Calculated properties

[r2SCAN+rVV10] LiPaTiSe4 (Imma): formation energy relative to the convex hull = 52 meV atom⁻¹, crystal binding energy relative to isolated atoms = 4.92 eV per atom, DOS at the Fermi level = 0.33 per eV per atom, unenhanced Sommerfeld coefficient γ = 5.53 mJ/(mol K²), density = 5.84 g/cm3, DFT+SOC formation energy = -1.473 eV per atom
[DFT (r2SCAN)] Sc2PtGe2 (C2/m): formation energy relative to the convex hull = 31 meV atom⁻¹, crystal binding energy relative to isolated atoms = 5.32 eV per atom, DOS at the Fermi level = 0.64 per eV per atom, unenhanced Sommerfeld coefficient γ = 7.55 mJ/(mol K²), density = 7.83 g/cm3, DFT+SOC formation energy = -1.011 eV per atom
[DFT (r2SCAN)] WRh5 (Amm2): formation energy relative to the convex hull = 62 meV atom⁻¹, crystal binding energy relative to isolated atoms = 6.00 eV per atom, DOS at the Fermi level = 0.95 per eV per atom, unenhanced Sommerfeld coefficient γ = 13.44 mJ/(mol K²), density = 13.8 g/cm3, DFT+SOC formation energy = -0.133 eV per atom
[DFT (r2SCAN)] Hf2CuB2 (Cmmm): formation energy relative to the convex hull = 40 meV atom⁻¹, crystal binding energy relative to isolated atoms = 6.47 eV per atom, DOS at the Fermi level = 0.35 per eV per atom, unenhanced Sommerfeld coefficient γ = 4.15 mJ/(mol K²), density = 11.6 g/cm3, DFT+SOC formation energy = -0.674 eV per atom
[DFT (r2SCAN)] CaCu2Al2 (I4/mmm): formation energy relative to the convex hull = 45 meV atom⁻¹, crystal binding energy relative to isolated atoms = 3.70 eV per atom, DOS at the Fermi level = 0.48 per eV per atom, unenhanced Sommerfeld coefficient γ = 5.60 mJ/(mol K²), density = 4.15 g/cm3
[DFT (r2SCAN)] La2PdAl7 (P-4m2): formation energy relative to the convex hull = 54 meV atom⁻¹, crystal binding energy relative to isolated atoms = 4.27 eV per atom, DOS at the Fermi level = 0.32 per eV per atom, unenhanced Sommerfeld coefficient γ = 7.5 mJ/(mol K²), density = 4.61 g/cm3
[DFT (r2SCAN)] La4AgAu (P4/mcc): formation energy relative to the convex hull = 31 meV atom⁻¹, crystal binding energy relative to isolated atoms = 4.04 eV per atom, DOS at the Fermi level = 0.78 per eV per atom, unenhanced Sommerfeld coefficient γ = 10.98 mJ/(mol K²), density = 7.51 g/cm3, DFT+SOC formation energy = -0.386 eV per atom
[DFT (r2SCAN)] NbCoRhPd (Pmmm): formation energy relative to the convex hull = 64 meV atom⁻¹, crystal binding energy relative to isolated atoms = 5.48 eV per atom, DOS at the Fermi level = 0.40 per eV per atom, unenhanced Sommerfeld coefficient γ = 3.76 mJ/(mol K²), density = 10.65 g/cm3
[DFT (r2SCAN)] Ni8Bi8SI (P4): formation energy relative to the convex hull = 1 meV atom⁻¹, crystal binding energy relative to isolated atoms = 3.45 eV per atom, DOS at the Fermi level = 0.52 per eV per atom, unenhanced Sommerfeld coefficient γ = 22.0 mJ/(mol K²), density = 9.23 g/cm3, DFT+SOC formation energy = -0.087 eV per atom
[DFT (r2SCAN)] La4Ir3Ge (Pmm2): formation energy relative to the convex hull = 53 meV atom⁻¹, crystal binding energy relative to isolated atoms = 5.92 eV per atom, DOS at the Fermi level = 0.51 per eV per atom, unenhanced Sommerfeld coefficient γ = 9.60 mJ/(mol K²), density = 10.1 g/cm3, DFT+SOC formation energy = -0.781 eV per atom
[DFT (r2SCAN)] BaScSi (P4/nmm): formation energy relative to the convex hull = 46 meV atom⁻¹, crystal binding energy relative to isolated atoms = 4.14 eV per atom, DOS at the Fermi level = 0.44 per eV per atom, unenhanced Sommerfeld coefficient γ = 3.09 mJ/(mol K²), density = 3.97 g/cm3
[DFT (r2SCAN)] Nb6CS2 (P2_1/c): formation energy relative to the convex hull = 111 meV atom⁻¹, crystal binding energy relative to isolated atoms = 6.41 eV per atom, DOS at the Fermi level = 0.47 per eV per atom, unenhanced Sommerfeld coefficient γ = 10.08 mJ/(mol K²), density = 7.63 g/cm3
[DFT (r2SCAN)] Hf4Co7Ge6 (Im-3m): formation energy relative to the convex hull = 0.0 meV atom⁻¹, crystal binding energy relative to isolated atoms = 5.32 eV per atom, DOS at the Fermi level = 0.37 per eV per atom, unenhanced Sommerfeld coefficient γ = 15.0 mJ/(mol K²), density = 10.93 g/cm3, DFT+SOC formation energy = -0.505 eV per atom
[DFT (r2SCAN)] Ca2IrAl3 (P6_3/mmc): formation energy relative to the convex hull = 0.0 meV atom⁻¹, crystal binding energy relative to isolated atoms = 4.33 eV per atom, DOS at the Fermi level = 0.46 per eV per atom, unenhanced Sommerfeld coefficient γ = 6.54 mJ/(mol K²), density = 5.01 g/cm3, DFT+SOC formation energy = -0.646 eV per atom
[DFT (r2SCAN)] La5Mg8Ge8 (C2/m): formation energy relative to the convex hull = 1 meV atom⁻¹, crystal binding energy relative to isolated atoms = 3.76 eV per atom, DOS at the Fermi level = 0.26 per eV per atom, unenhanced Sommerfeld coefficient γ = 12.6 mJ/(mol K²), density = 4.80 g/cm3
[DFT (r2SCAN)] Sc2PdSi3 (Cm): formation energy relative to the convex hull = 83 meV atom⁻¹, crystal binding energy relative to isolated atoms = 5.11 eV per atom, DOS at the Fermi level = 0.39 per eV per atom, unenhanced Sommerfeld coefficient γ = 5.52 mJ/(mol K²), density = 4.78 g/cm3